DFT results

Calculations on V12Si3As (Pmmm, No. 47) with DFT (r2SCAN) yield a convex hull distance ΔE_hull of 1 meV atom⁻¹, an atomization energy per atom of 5.08 eV/atom, a total density of states (TDOS) at EF of 1.20 per eV per atom, a γ_band of 45.3 mJ/(mol K²) and a crystallographic density Dx of 6.22 g cm⁻³.

With DFT (r2SCAN), we obtain for Cu6HfSi2 (P4/mmm, No. 123) a convex hull distance ΔE_hull of 48 meV atom⁻¹, an atomization energy per atom of 4.55 eV/atom, a total density of states (TDOS) at EF of 0.33 per eV per atom, a γ_band of 7.02 mJ/(mol K²), a crystallographic density Dx of 8.80 g cm⁻³ and a ΔHf (incl. SOC) of -0.210 eV/atom.

With DFT (r2SCAN), we obtain for Zn3Hf3N (Fd-3m, No. 227) a heat capacity at constant volume (50 K) of 50.4 J/(mol K), a heat capacity at constant volume (100 K) of 107.8 J/(mol K), a heat capacity at constant volume (200 K) of 146.3 J/(mol K), a heat capacity at constant volume (298 K) of 159.6 J/(mol K), a heat capacity at constant volume (600 K) of 170.1 J/(mol K) and a heat capacity at constant volume (1000 K) of 172.9 J/(mol K).

With PBEsol+DMFT, we obtain for heazlewoodite-type trinickel diselenide (Ni3Se2) an electronic specific-heat coefficient γ of 8.555 mJ/(mol K²).